Q: What does r2SCAN with HSE06 band edges give for C on N's site in Sr5Mo2N7 (P-1) (site 2i at 0.03 0.55 0.82)?
A: The transition level above valence band (0/-1) is 1.05 eV and the transition level below conduction band (0/-1) is 1.04 eV.

Q: What does r2SCAN with HSE06 band edges give for H at an interstitial site (H$_{\mathrm{i}}$) in Cs$_3$Y(PO$_4$)$_2$ (P2$_1$)?
A: The transition level above valence band (+1/-1) is 4.22 eV and the transition level below conduction band (+1/-1) is 2.03 eV.

Q: What does HSE06 give for Zr on the Hf site (Zr$_{\mathrm{Hf}}$) in melt-quenched amorphous Hf$_{18.18}$La$_{18.18}$O$_{63.64}$ (mean of the individual site values) (remark: this method failed its lab check; a learned potential made the glass; the carrier often lies away from the defect)?
A: The transition level above valence band (+1/0) is 0.76 eV and the transition level below conduction band (+1/0) is 4.57 eV.

Task: estimate the DD-RSH-CAM result for a N monovacancy (V$_{\mathrm{N}}$) in beta-strontium cyanamide.
Answer: transition level above valence band (+1/0) 4.98 eV, transition level below conduction band (+1/0) 0.99 eV, transition level above valence band (0/-1) 5.68 eV and transition level below conduction band (0/-1) 0.29 eV

Task: estimate the HSE06 result for a native vanadium interstitial in ε-silver vanadium oxide (C2/m).
Answer: transition level above valence band (+5/+4) 0.88 eV and transition level below conduction band (+5/+4) 1.01 eV

Q: What does r2SCAN with HSE06 band edges give for Cl on O's site in H-type La2Si2O7 (P-1) (site 2i at 0.06 0.98 0.15)?
A: The transition level above valence band (+1/-1) is 4.69 eV and the transition level below conduction band (+1/-1) is 2.15 eV.

Q: What does r2SCAN+rVV10 with HSE06 band edges give for F on Se's site in AgBiP2Se6 (R-3) (site 18f at 0.0 0.37 0.63)?
A: The transition level above valence band (+1/-1) is 0.87 eV and the transition level below conduction band (+1/-1) is 1.17 eV.

Q: What does r2SCAN with HSE06 band edges give for a native Sr interstitial (Sr$_{\mathrm{i}}$) in Sr$_6$TiO$_8$ (Fm$\bar{3}$m) (remark: further charges may be stable)?
A: The transition level above valence band (+2/+1) is 3.39 eV and the transition level below conduction band (+2/+1) is 1.36 eV.